At the r2SCAN+rVV10 level, Mo3WS12 (P4) (remark: doubtful: it includes the strain energy of another functional's geometry) shows a mixing energy relative to WS3 and MoS3 in the P4/ncc structure of -0.142 meV/atom.